Computed values

Q: What does r²SCAN+rVV10 give for the (201) surface of Sc4Bi3Te [Cmmm] (ending in Sc4Bi3Te over Sc4Bi3Te)?
A: The work function is 3.8 eV.